DFT results

1. BaLi$_{4}$Bi$_{2}$ (space group #166): DFT-r2SCAN volume of the conventional unit cell (hexagonal axes) 547.6 Å³, number of atoms in the cell 21
2. Pb$_{6}$Te$_{3}$SeS$_{2}$ (space group #47): GAM volume of the conventional unit cell 412.2 Å³, number of formula units Z 1
3. Fe$_{2}$Sc$_{3}$B$_{3}$O$_{12}$ (space group #230): r2SCAN+U volume of the conventional unit cell (160 atoms) 1422 Å³, volume per atom 8.890 Å³
4. Na$_{14}$Cu$_{2}$Os$_{7}$Ta$_{9}$O$_{48}$ (space group #148): r2SCAN+U volume of the conventional unit cell (hexagonal axes) 2729 Å³, number of atoms in the cell 240, volume per atom 11.37 Å³
5. IrCo$_{3}$Ag (space group #160): DFT-r2SCAN volume of the conventional unit cell (hexagonal axes) 196.6 Å³, number of atoms in the cell 15
6. Na$_{2}$CdGe$_{2}$Se$_{6}$ (space group #9): r2SCAN0 volume of the conventional unit cell 1220 Å³, number of formula units Z 4
7. AgCu$_{2}$Al$_{2}$In$_{2}$ (space group #38): HSE12s volume of the conventional unit cell (Z = 4) 496.3 Å³
8. RhCoIr2Ba2B4 (space group C222): BEEF-vdW volume of the conventional unit cell (20 atoms) 345.6 Å³
9. Ba$_{2}$N$_{6}$BrCl (space group #6): DFT-r2SCAN volume of the conventional unit cell 200.6 Å³, number of formula units Z 1
10. RbFeCl4 (space group Cmcm): r2SCAN+U+rVV10 volume of the conventional unit cell 646.8 Å³, number of atoms in the cell 24
11. Pb2ZrSnO6 (space group P4/mmm): PET-OMAD-S (machine-learned potential) volume of the conventional unit cell (10 atoms) 138.5 Å³
12. CuZnBi (space group Cmcm): DFT (LDA) volume of the conventional unit cell (12 atoms) 231.7 Å³
13. CaCuP (space group #194): DFT (LDA) volume of the conventional unit cell (6 atoms) 104.0 Å³
14. ReB$_{2}$ (rhenium diboride) (space group #166): rev-vdW-DF2 volume of the conventional unit cell (hexagonal axes, Z = 6) 160.3 Å³
15. NaHf$_{2}$N$_{3}$ (space group #63): DFT-r2SCAN volume of the conventional unit cell 347.3 Å³, number of formula units Z 4
16. MgInPb2 (space group P4/mmm): DFT-r2SCAN volume of the conventional unit cell 109.4 Å³, number of atoms in the cell 4, volume per atom 27.36 Å³
17. Y2CdCu (space group P4/mmm): DFT (LDA) volume of the conventional unit cell (4 atoms) 87.90 Å³
18. Mn$_{2}$Al$_{2}$Ge (space group #164): DFT-HSE06 (remark: doubtful) volume of the conventional unit cell 86.18 Å³, number of atoms in the cell 5
19. Na$_{2}$Hg$_{2}$GeSn (space group #187): DFT-HSE06 volume of the conventional unit cell 143.8 Å³, number of formula units Z 1
20. PbAu$_{3}$O$_{6}$ (space group #12): DFT-r2SCAN volume of the conventional unit cell (20 atoms) 294.8 Å³
21. ScAgZn$_{4}$ (space group #186): HISS volume of the conventional unit cell (Z = 2) 194.6 Å³, volume per atom 16.22 Å³
22. CsCl-type ruthenium monosilicide: DFT-PBEsol volume of the conventional unit cell 24.66 Å³, number of atoms in the cell 2
23. MoRh (space group #123): HSEsol volume of the conventional unit cell (2 atoms) 27.92 Å³
24. HfMoGe$_{2}$ (space group #44): DFT-PBEsol volume of the conventional unit cell 142.2 Å³, number of atoms in the cell 8